WBr2F in C2/m
functional: r²SCAN+rVV10
conventional cell volume: 365.1 Å³
number of atoms in the cell: 16

hexagonal Mn2Si in P63/mmc
functional: r2SCAN
conventional cell volume: 75.78 Å³
number of formula units Z: 2

tetragonal BeZn4S5 in I-4m2
functional: HISS
conventional cell volume: 368.9 Å³
number of atoms in the cell: 20

monoclinic Se2Br in C2/m
functional: PET-MAD-S 1.6+D3(BJ) (machine-learned potential)
conventional cell volume (12 atoms): 335.6 Å³

rhombohedral TlIrO2 in R-3m
functional: HSE06+D3
conventional cell volume (hexagonal axes): 160.4 Å³
number of formula units Z: 3
volume per atom: 13.37 Å³

triclinic Te8IBr in P1
functional: rev-vdW-DF2
conventional cell volume: 343.4 Å³
number of formula units Z: 1
volume per atom: 34.34 Å³

HfPt2S6 in P-31m
functional: r²SCAN+D3(BJ)
conventional cell volume: 186.7 Å³
number of formula units Z: 1

tetragonal La5Y3O8H8 in P-4m2
functional: MACE-MPA-0 (machine-learned potential)
conventional cell volume: 345.7 Å³
number of atoms in the cell: 24

orthorhombic ScHfNO2 in I212121
functional: HSE06
conventional cell volume (Z = 4): 242.8 Å³
volume per atom: 12.14 Å³

MoP in P-6m2
functional: r2SCAN
conventional cell volume (2 atoms): 28.93 Å³

tetragonal NdZn2Ga2 in I4/mmm
functional: r2SCAN
conventional cell volume: 187.5 Å³
number of atoms in the cell: 10

cubic PdRh2Se4 in Fd-3m
functional: r2SCAN
conventional cell volume: 1125 Å³
number of atoms in the cell: 56
volume per atom: 20.09 Å³

cubic GaSb
functional: r²SCAN0
conventional cell volume (Z = 4): 225.9 Å³

α′-Ag3In in Pm-3m
functional: PBEsol
conventional cell volume (Z = 1): 70.74 Å³

Al3GaS4Te2 in Cm
functional: PET-OMAD-S (machine-learned potential)
conventional cell volume (20 atoms): 501.1 Å³
volume per atom: 25.06 Å³

orthorhombic YGe3 in Cmcm
functional: r2SCAN
conventional cell volume: 330.9 Å³
number of formula units Z: 4

orthorhombic ordered Hg0.5Cd0.5Se0.5Te0.5 in P2221
functional: Stillinger-Weber (force field)
conventional cell volume (8 atoms): 246.3 Å³

orthorhombic RuP in Immm
functional: r2SCAN
conventional cell volume (Z = 4): 109.0 Å³

hexagonal In2Bi3Sb in P-6m2
functional: r2SCAN
conventional cell volume (6 atoms): 183.1 Å³

B1 RbF
functional: SCAN
conventional cell volume (8 atoms): 176.7 Å³
volume per atom: 22.09 Å³

orthorhombic TaNiB in Pnma
functional: r2SCAN
conventional cell volume: 130.1 Å³
number of formula units Z: 4

NaLuHg2O4 in P2/c
functional: r2SCAN
conventional cell volume: 259.7 Å³
number of atoms in the cell: 16

orthorhombic TiMnCoPt in Pmmm
functional: MACE-MPA-0 (machine-learned potential)
conventional cell volume (Z = 1): 54.78 Å³

trigonal CaMgVI6 in P312
functional: HSE06+D3
conventional cell volume: 332.9 Å³
number of formula units Z: 1
volume per atom: 36.99 Å³